Simulation summary

[r²SCAN] tetragonal Bi2SnTe2 in No. 139: total spin moment per formula unit = 0.00 μB
[PBE+U] monoclinic YFeNb2O8 in No. 13: total spin moment per formula unit = 0.00 μB
[r2SCAN+rVV10] Eu3SnO in Pm-3m: total spin moment per formula unit = 21.01 μB
[r2SCAN+U] BaUO4 in Pbcm: total spin moment per formula unit = 0.00 μB
[r2SCAN+rVV10] orthorhombic CaBr2·2H2O in No. 60: total spin moment per formula unit = 0.00 μB
[PBEsol] Co2In in P63/mmc (remark: another spin order may be lower): total spin moment per formula unit = 2.21 μB
[PBE0] Zn7MnHf8F48 in R-3 (remark: the magnetic order is undecided): total spin moment per formula unit = 5.00 μB
[HISS] BaNi2Si2O7 in I4/mmm (remark: not the ground state): total spin moment per formula unit = 4.00 μB
[r2SCAN+rVV10] trigonal Rb2K2Nb2O7 in No. 164: total spin moment per formula unit = 0.00 μB
[r2SCAN+U+rVV10] monoclinic Rb2NaCu2Cl6 in No. 12: total spin moment per formula unit = 1.00 μB
[r2SCAN+rVV10] Hg2W3MoSe8 in P-3m1: total spin moment per formula unit = 0.00 μB
[HSE06+D3] orthorhombic InSeI in No. 58: total spin moment per formula unit = 0.00 μB
[r2SCAN+rVV10] triclinic Cu3BeI5 in No. 1: total spin moment per formula unit = 0.00 μB
[r²SCAN] orthorhombic Ca2SnSeI4 in No. 63: total spin moment per formula unit = 0.00 μB
[r²SCAN] monoclinic Na2CdInO4 in No. 10: total spin moment per formula unit = 1.00 μB
[r2SCAN+rVV10] tetragonal HfIn2SiTe in No. 129: total spin moment per formula unit = 0.00 μB
[r2SCAN+rVV10] HCl phase III: total spin moment per formula unit = 0.00 μB
[LAK] tetragonal PtMn in No. 123: total spin moment per formula unit = 0.00 μB
[r2SCAN+rVV10] monoclinic In2GeTe6 in No. 15: total spin moment per formula unit = 0.00 μB
[r²SCAN] rhombohedral Zr2Al4C5 in No. 166: total spin moment per formula unit = 0.00 μB
[r²SCAN] Zr5Sn3S in P63/mcm: total spin moment per formula unit = 0.00 μB
[r²SCAN] triclinic LaFeSi2 in No. 2: total spin moment per formula unit = 0.00 μB
[r²SCAN] tetragonal LiTlC4O4 in No. 82: total spin moment per formula unit = 0.00 μB
[HSE06] triclinic Gd8Lu7IrO24 in No. 2 (remark: the magnetic order is undecided): total spin moment per formula unit = 0.00 μB